{"compound": "ZrNi2Te2", "space_group": "I-42d, #122", "method": "GGA-PBE", "volume of the unit cell [Å³]": 435.2, "number of atoms in the cell": 20}
{"compound": "LaSO3Cl", "space_group": "P21/m", "method": "GGA-PBEsol", "volume of the unit cell [Å³]": 267.0, "number of atoms in the cell": 12}
{"compound": "SrAgTlF6", "space_group": "P4_2nm, #102", "method": "r²SCAN", "volume of the unit cell (18 atoms) [Å³]": 317.9, "volume per atom [Å³]": 17.66}
{"compound": "InCrO3", "space_group": "Pnma", "method": "MACE-MPA-0 (machine-learned potential)", "remark": "not the ground state", "volume of the unit cell [Å³]": 221.0, "number of atoms in the cell": 20, "volume per atom [Å³]": 11.05}
{"compound": "Ba3FeTa2O9", "space_group": "P-3m1", "method": "r2SCAN+rVV10", "volume of the unit cell [Å³]": 203.3, "number of formula units Z": 1}
{"compound": "CsPbZrF7", "space_group": "Cmcm", "method": "r²SCAN", "volume of the unit cell (Z = 4) [Å³]": 762.4, "volume per atom [Å³]": 19.06}
{"compound": "CoLiBr4", "space_group": "I-4, #82", "method": "r²SCAN", "volume of the unit cell [Å³]": 373.1, "number of atoms in the cell": 12}
{"compound": "Zn3Mg2Li", "space_group": "P6_3/mmc, #194", "method": "r²SCAN", "volume of the unit cell (Z = 2) [Å³]": 194.8}
{"compound": "diamond-cubic Ge", "space_group": "Fd-3m, #227", "method": "r2SCAN+rVV10", "volume of the unit cell (8 atoms) [Å³]": 180.6}
{"compound": "TiCu3S4", "space_group": "P-43m", "method": "LDA", "volume of the unit cell (Z = 1) [Å³]": 148.3}
{"compound": "AlSbO4", "space_group": "P2/c, #13", "method": "r²SCAN", "volume of the unit cell [Å³]": 119.9, "number of atoms in the cell": 12, "volume per atom [Å³]": 9.993}
{"compound": "Sn2P2S6", "space_group": "P1", "method": "r2SCAN+rVV10", "volume of the unit cell [Å³]": 244.3, "number of formula units Z": 1, "volume per atom [Å³]": 24.43}
{"compound": "V2Mo3O14", "space_group": "P21/m", "method": "r²SCAN", "volume of the unit cell [Å³]": 515.7, "number of formula units Z": 2}
{"compound": "Al3Au4La", "space_group": "P4/mmm, #123", "method": "GGA-PBEsol", "volume of the unit cell [Å³]": 157.0, "number of formula units Z": 1}
{"compound": "CrWV3", "space_group": "C2/m, #12", "method": "GGA-PBEsol", "volume of the unit cell (Z = 4) [Å³]": 261.9}
{"compound": "SnFeMn2", "space_group": "Ama2, #40", "method": "MACE-MPA-0 (machine-learned potential)", "volume of the unit cell [Å³]": 226.8, "number of atoms in the cell": 16}
{"compound": "Sn2Mg2CaBa", "space_group": "P-3m1, #164", "method": "r²SCAN", "volume of the unit cell [Å³]": 181.6, "number of formula units Z": 1}
{"compound": "ThTe2I2", "space_group": "C2/m, #12", "method": "r2SCAN+rVV10", "volume of the unit cell [Å³]": 802.0, "number of atoms in the cell": 20}
{"compound": "RbAsS2", "space_group": "R-3m, #166", "method": "r²SCAN", "volume of the unit cell (hexagonal axes, Z = 3) [Å³]": 292.4, "volume per atom [Å³]": 24.37}
{"compound": "EuRh2P2", "space_group": "I4/mmm", "method": "r²SCAN", "volume of the unit cell [Å³]": 159.7, "number of atoms in the cell": 10}
{"compound": "Zr4HfS3Se7", "space_group": "P3m1, #156", "method": "SevenNet-l3i5+D3(BJ) (machine-learned potential)", "volume of the unit cell [Å³]": 357.4, "number of formula units Z": 1}
{"compound": "MnNiKS3", "space_group": "P2_1/m, #11", "method": "r²SCAN", "volume of the unit cell [Å³]": 259.8, "number of formula units Z": 2}
{"compound": "Pb2H2O2ClBr", "space_group": "P3m1", "method": "HSE06", "volume of the unit cell [Å³]": 158.0, "number of formula units Z": 1}
{"compound": "GaLiGeO4", "space_group": "I-4, #82", "method": "r²SCAN", "volume of the unit cell (14 atoms) [Å³]": 175.4}